Simulation summary

[DFT (r2SCAN)] PdNbTiHf (P4mm): E above hull = 43 meV per atom, cohesive energy = 5.72 eV per atom, N(E_F) = 0.79 per eV per atom, bare electronic specific heat coefficient γ = 7.48 mJ/(mol K²), D_calc = 10.02 g/cm³, formation energy with SOC = -0.330 eV per atom
[a learned potential, harmonic, at constant volume, without any electrons' part, on a structure that the potential relaxed and DFT didn't] InCsTe2 (C2/c): harmonic phonon heat capacity at 298 K calculated with a machine-learned potential = 97.6 J/(mol K)
[DFT (r2SCAN)] LiBa4CuO10C2 (I-42m): heat capacity at constant volume (50 K) = 88 J/(mol K), heat capacity at constant volume (100 K) = 189 J/(mol K), heat capacity at constant volume (200 K) = 284 J/(mol K), heat capacity at constant volume (298 K) = 333 J/(mol K), heat capacity at constant volume (600 K) = 400 J/(mol K), heat capacity at constant volume (1000 K) = 428 J/(mol K)
[DFT (r2SCAN)] Ti3MgN (Pm-3m): heat capacity at constant volume (50 K) = 12.5 J/(mol K), heat capacity at constant volume (100 K) = 47.0 J/(mol K), heat capacity at constant volume (200 K) = 87.5 J/(mol K), heat capacity at constant volume (298 K) = 104.0 J/(mol K), heat capacity at constant volume (600 K) = 118.5 J/(mol K), heat capacity at constant volume (1000 K) = 122.5 J/(mol K)